First-principles data

Calculations on Mn3Fe2CoNi3 (P4mm, tetragonal) with r2SCAN meta-GGA yield a magnitude of the spin polarization at the Fermi level of 43 % and a FM stabilisation energy against the most favourable competing order of 16 meV per magnetic atom.